| crystal | symmetry | case | theory | remark | γ [mJ/(mol K²)] |
|---|---|---|---|---|---|
| Heusler NbCo2Al | Fm-3m | -1% uniaxial strain along [001] | PBEsol+DMFT | - | 25.612 |
| lanthanum nickel tin silicide (LaNiSnSi) | Cmcm | (001) facet, 4.3 Å film | PBEsol+DMFT | - | 10.832 |
| VCr3Al5 | Imm2 | - | PBEsol+DMFT | doubtful: the cells may differ in a second way, such as a distortion that only some of them made, so their differences needn't come from the stated change | 38.250 |
| intermetallic Zr3Ti2Zn | - | (110)-oriented slab, about 9 Å thick, with V for the outermost Ti | PBEsol+DMFT | - | 19.722 |
| Hf2CrIr2CuGa2 | P-4m2 | - | PBEsol+DMFT | - | 58.360 |
| intermetallic Co3Ag2Cu3 | P3m1 | - | PBEsol+DMFT | - | 101.12 |
| intermetallic Ti8Ir2Ga | C2/m | (110) facet, 4.1 Å film | PBEsol+DMFT | - | 40.34 |
| WCo2Ga | P4/mmm | - | PBEsol+DMFT | - | 6.348 |
| hafnium molybdenum selenide (Hf3MoSe6) | R-3 | - | PBEsol+DMFT | - | 34.29 |
| intermetallic Pd4CuIn | C2/m | - | PBEsol+DMFT | - | 4.440 |
| intermetallic Ti4WCu3 | P4/mmm | -4.5% biaxial strain in the (100) plane | PBEsol+DMFT | - | 36.152 |
| intermetallic AlCoIrNi | Pmmm | - | PBEsol+DMFT | - | 21.868 |